formula & space group & functional & remark & total spin moment per formula unit [μB] \\
\hline
Zr2WO7 & C2, #5 & r2SCAN+rVV10 & - & 0.00 \\
NaLi2DyI6 & C2 & r2SCAN+rVV10 & 4f moments left out & 0.00 \\
CrSnO2 & P63/mmc & DFT (LDA) & - & 2.91 \\
niobium iron antimonide half-Heusler & - & revPBE & - & 0.00 \\
CsIn2Sb2 & Immm, #71 & r2SCAN+rVV10 & - & 0.00 \\
Y8RuCu2 & C2/m, #12 & DFT (r2SCAN) & - & 0.45 \\
thallium uranate (Tl2UO4) & P-3m1, #164 & r2SCAN+rVV10 & - & 0.00 \\
Ti2SnN & P6_3/mmc, #194 & DFT (r2SCAN) & - & 0.00 \\
MgPt2In4 & P4/mmm, #123 & DFT-PBE & - & 0.00 \\
NaCu2F6 & C2/c & DFT (r2SCAN) & - & 0.00 \\
YZrNi8B2 & P6/mmm, #191 & DFT (r2SCAN) & - & 0.00 \\
Sr2AgOsO6 & P-1 & DFT (r2SCAN) & - & 1.0 \\
Rh3InSnSb & P-6, #174 & DFT (r2SCAN) & - & 0.00 \\
inverse spinel magnesium ferrite & Imma, #74 & r2SCAN+U & - & 0.00 \\
ScCrO3 & Pnma & r2SCAN+U & - & 0.00 \\
SrSc5As5S & P4/mmm, #123 & DFT (r2SCAN) & - & 0.00 \\
RuCo2 & P-3m1, #164 & DFT-PBE & another spin order may be lower & 3.01 \\
Sr4Sb6O19 & I4_1/amd, #141 & DFT (r2SCAN) & - & 0.00 \\
La2SCl2 & P-3m1, #164 & DFT-PBE & - & 0.00 \\
BeCo2O4 & Pnma, #62 & r2SCAN+U & - & 0.00 \\
LaBi10AuTa4O28 & P1, #1 & DFT (r2SCAN) & - & 0.00 \\
YInS3 & Pnma & r2SCANh & - & 0.00 \\
sodium orthoniobate (Na3NbO4) & P2/c, #13 & r2SCAN+rVV10 & - & 0.00 \\
Cu2MgGeTe4 & I-42m & r2SCANh & - & 0.00 \\
CuAlCr2Se6 & R3, #146 & DFT (LDA) & another spin order may be lower & 4.68 \\
perovskite potassium nickel trifluoride & - & DFT-PBE & - & 0.00 \\
MgCrFe4O8 & Imm2 & PBE+U & another spin order may be lower & 4.00 \\
Ca2CdCrO5 & Cc, #9 & DFT (r2SCAN) & another spin order may be lower & 2.06 \\
Sr2Mn2AsP2H & Cmcm, #63 & DFT (r2SCAN) & - & 0.00 \\
Li3OsCl8 & C222 & DFT (r2SCAN) & - & 0.00 \\
Cs2NiSb2 & Cmcm, #63 & DFT (r2SCAN) & - & 0.00 \\
ZrSiS & I4/mmm & DFT (r2SCAN) & - & 0.00 \\